Simulation summary

Q: What does DFT-PBEsol give for InVO4 (space group F-43m)?
A: The lowest optical phonon at the zone centre (negative if imaginary) is -51.87 cm⁻¹.

Task: estimate the r2SCAN with HSE06 band edges result for a Cl substitutional on S (ClS) in GeS<sub>2</sub> (space group I-42d) (in the growth regime where the defect forms most readily).
Answer: formation energy with Fermi level in mid gap 1.10 eV

Task: estimate the DFT-r2SCAN result for Mg<sub>2</sub>PdPt<sub>9</sub> (space group P4/mmm).
Answer: electrons per atom (filled shells, Pd 4d) 9.3, band centre from the Fermi level (filled shells, Pd 4d) -2.80 eV, electrons per atom (filled shells, Pt 5d) 9.0 and band centre from the Fermi level (filled shells, Pt 5d) -3.36 eV

Task: estimate the r2SCAN+U result for Cr<sub>3</sub>W(PO<sub>4</sub>)<sub>6</sub> (space group P1).
Answer: energy above hull 28 meV/atom and density 3.52 g/cm³

Q: What does Boltzmann equation in r2SCAN give for TlGe<sub>2</sub>BO<sub>6</sub> (space group I4<sub>1</sub>/a) (temperature: 300)?
A: The mean lattice thermal conductivity at 300 K by the Boltzmann equation in r2SCAN is 0.93 W/(m K), the lattice thermal conductivity in its worst direction at 300 K by the Boltzmann equation in r2SCAN is 0.85 W/(m K), the ratio of the best direction's lattice thermal conductivity to the worst's at 300 K by the Boltzmann equation in r2SCAN is 1.29, the mean width of the phonons, as a share of their frequency, in r2SCAN at 300 K is 4.9 % and the share of the lattice thermal conductivity that is tunnelling between modes in r2SCAN at 300 K is 60 %.

Task: estimate the r2SCAN+rVV10 result for C<sub>8</sub>H<sub>7</sub>BrO<sub>2</sub>Ru (space group P-1).
Answer: energy above hull 176 meV/atom, cohesive energy 5.09 eV/atom and density 2.38 g/cm³

Q: What does r2SCAN+U give for AgCuSbO4 (space group Imma)?
A: The formation energy is -1.07 eV/atom.

Task: estimate the DFT-r2SCAN result for LaCuO<sub>3</sub> (space group Pbcm).
Answer: field gradient Vzz (La) -7.44 ×10²¹ V/m², field gradient's asymmetry (La) 0.13, quadrupole coupling size (La) 37.1 MHz, highest NQR line (La) 7.93 MHz, field gradient Vzz (Cu) -9.68 ×10²¹ V/m² and field gradient's asymmetry (Cu) 0.06

Q: What does DFT-r2SCAN give for Mg<sub>9</sub>Sn<sub>5</sub> (space group R-3)?
A: The shear modulus is 31.4 GPa, the Young's modulus is 77.0 GPa, the Poisson ratio is 0.23, the density is 4.01 g/cm³, the hydrostatic bulk modulus is 47.0 GPa and the universal anisotropy index is 0.54.

Task: estimate the r2SCAN+rVV10 result for Ta3WSe2S6 (space group Imm2).
Answer: band centre from the Fermi level (filled shells, S 3p) -3.41 eV

Q: What does HSE06 with spin-orbit coupling give for Cs<sub>4</sub>Pb<sub>3</sub>F<sub>10</sub> (space group I4/mmm)?
A: The valley splitting of the valence edge in HSE06 is 0.000 meV, the share of Rashba's pattern in the conduction edge's spins in HSE06 is 0.00 % and the share of Rashba's pattern in the valence edge's spins in HSE06 is 0.00 %.

Q: What does DFT-HSE06 give for Ru at an interstitial site (Ru<sub>i</sub>) in non-crystalline Zr<sub>33.33</sub>O<sub>66.67</sub> (remark: this method missed its lab check; a learned potential made the glass)?
A: The standard deviation over sites of the vertical level above valence band (charge +1 to 0) is 0.42 eV and the standard deviation over sites of the vertical level above valence band (charge 0 to +1) is 0.18 eV.

Q: What does DFT-r2SCAN give for a (102) slab of SrAgSF (space group P4/nmm) (top layer AgF, then S, from the bulk band edges)?
A: The surface ionization energy is 4.67 eV.

Task: estimate the HSE12s result for Mg2Sb3As (space group C2).
Answer: mean electron effective mass 0.22 m_e

Task: estimate the r2SCAN+rVV10 result for EuAgBi (space group P6<sub>3</sub>/mmc).
Answer: sizes of spin moments (with spin-orbit coupling, Eu) 6.89 μB and net spin moment (with spin-orbit coupling) 7.01 μB per formula unit

Task: estimate the DFT-r2SCAN result for La<sub>8</sub>Ge<sub>5</sub>Se (space group I-4).
Answer: field gradient Vzz (Se) 5.23 ×10²¹ V/m² and field gradient's asymmetry (Se) 0.00

Task: estimate the DFT-r2SCAN result for Pd9CuBi2 (space group P4/mmm).
Answer: nearest neighbours (Pd–Cu) 2.71 Å, nearest neighbours (Pd–Pd) 2.71 Å and nearest neighbours (Pd–Bi) 2.83 Å

Q: What does DFT-r2SCAN give for Sc<sub>2</sub>RuZn<sub>3</sub> (space group P6<sub>3</sub>/mmc)?
A: The volume is 16.2 Å³/atom.

Task: estimate the DFT-r2SCAN result for Ca<sub>3</sub>Ir<sub>2</sub>Cu<sub>2</sub>Si<sub>4</sub> (space group Immm).
Answer: field gradient Vzz (Cu) 7.18 ×10²¹ V/m², field gradient's asymmetry (Cu) 0.14, quadrupole coupling size (Cu) 38.2 MHz and highest NQR line (Cu) 19.2 MHz

Q: What does r2SCAN+rVV10 with HSE06 band edges give for a F substitutional on S (FS) in Ag<sub>2</sub>SnTeS<sub>2</sub> (space group Imm2) (in the growth regime where the defect forms most readily) (remark: further charges may be stable)?
A: The formation energy with Fermi level in mid gap is 1.06 eV.

Q: What does DFT-HSE06 give for HfTiSn<sub>4</sub>Al<sub>6</sub> (space group I-42m)?
A: The density of states within about 0.4 eV of the Fermi level is 0.306 states/eV per atom.

Task: estimate the r2SCAN+rVV10 result for BaBi<sub>2</sub>O<sub>4</sub> (space group C2/m).
Answer: electron mass within layers 0.36 m_e, electron density of states mass 1.0 m_e, effective density of conduction states at 300 K 2.6e+19 per cm³, distance to the next conduction band 0.36 eV, hole mass 2.2 m_e and hole mass within layers 1.9 m_e

Q: What does DFT-r2SCAN give for a-Fe<sub>76</sub>Ta<sub>13</sub>W<sub>11</sub> (remark: a learned potential made the glass)?
A: The harmonic heat capacity (500 K) is 0.283 J/(g K) and the harmonic heat capacity (600 K) is 0.285 J/(g K).

Q: What does r2SCAN+rVV10 give for HfSe<sub>3</sub> (space group P2<sub>1</sub>/m)?
A: The volume is 23.6 Å³/atom.

Q: What does r2SCAN+rVV10 give for Na<sub>3</sub>PaSn<sub>2</sub>Se<sub>6</sub> (space group C2/m)?
A: The mean Bader basin volume (Na) is 9.8 Å³, the mean Bader basin volume (Pa) is 20.2 Å³, the mean Bader basin volume (Sn) is 23.3 Å³ and the mean Bader basin volume (Se) is 36.4 Å³.

Q: What does r2SCAN+rVV10 with HSE06 band edges give for a vacant Cu site (VCu) in CuGaTeSe (space group Cc) (in the growth regime where the defect forms most readily)?
A: The formation energy with Fermi level at valence band top (charge 0) is 0.42 eV and the formation energy with Fermi level at valence band top (charge -1) is 0.45 eV.

Q: What does DFT-PBEsol give for HfNi<sub>6</sub>Sb (space group P4/mmm)?
A: The density of states within about 0.4 eV of the Fermi level is 0.522 states/eV per atom.

Q: What does DFT-r2SCAN give for Ba<sub>2</sub>In<sub>5</sub>Sn<sub>3</sub> (space group Ibam)?
A: The formation energy is -0.45 eV/atom.

Q: What does HSE12 give for a (100) slab of MgPt<sub>5</sub>Al<sub>2</sub> (space group I4/mmm) (6.0 Å thick film) (remark: doubtful)?
A: The density of states within about 0.2 eV of the Fermi level is 0.317 states/eV per atom.

Q: What does r2SCAN+rVV10 give for Ba<sub>4</sub>OI<sub>6</sub> (space group P6<sub>3</sub>mc)?
A: The nearest neighbours (Ba–O) is 2.52 Å and the nearest neighbours (Ba–I) is 3.48 Å.

Task: estimate the DFT-PBEsol result for Fe<sub>5</sub>Pt<sub>4</sub>Mn (space group P4/mmm).
Answer: volume 13.2 Å³/atom

Task: estimate the DFT-r2SCAN result for Cu2MgSiS4 (space group I-42m).
Answer: highest polar longitudinal frequency 543 cm-1